Calculated properties

crystal, theory, remark, workfunction of the detached gate metal [eV], unrelaxed work of adhesion [J/m²]
crystalline Zr3TaC4 on top of amorphous Al2O3, DFT (r2SCAN), a learned potential made the glass, 3.324, 1.551
crystalline Nb3Al on amorphous HfO2 with 2 O/nm² between them, DFT (r2SCAN), a learned potential made the glass, 4.463, 2.825